Computed values

1. Sb2AsSe2 [C2/m]: r²SCAN+rVV10 magnetic moment 0.00 μB per formula unit
2. barium indium selenide BaIn2Se4 [Fddd]: DFT-HSE06 magnetic moment 0.00 μB/formula unit
3. Ba16Al7TiGeSb7S40 [Cm]: HSEsol net moment 0.00 μB/formula unit
4. V3Fe3Ga2C2 [P-4m2]: DFT-PBE (remark: another spin order may be lower) net moment per formula unit 4.84 μB
5. intermetallic LaEr2Al [P4/mmm]: DFT-PBEsol (remark: another spin order may be lower) total magnetic moment 4.98 μB/formula unit
6. mercury gold iodide HgAu2I4 [C222]: r²SCAN+rVV10 magnetic moment per formula unit 0.00 μB
7. L10 MnGa [P4/mmm]: WC (remark: other calculations of this phase find no net moment) magnetic moment 2.47 μB per formula unit
8. strontium gold aluminum arsenide SrAu5Al2As [P1]: DFT-r2SCAN magnetic moment per formula unit 0.00 μB
9. intermetallic Sc4HfZrCo6 [I4/mmm]: HSEsol (remark: another spin order may be lower) magnetic moment 2.59 μB/formula unit
10. calcium platinum silicide Ca2Pt6Si [P63/mmc]: DFT-r2SCAN total magnetic moment 0.00 μB/formula unit
11. Ca8As2S5 [C2/m]: DFT-r2SCAN magnetic moment per formula unit 0.00 μB
12. strontium osmium rhodium oxide Sr2OsRhO6 [R-3]: DFT-HSE06 (remark: another spin order may be lower) net moment 3.0 μB/formula unit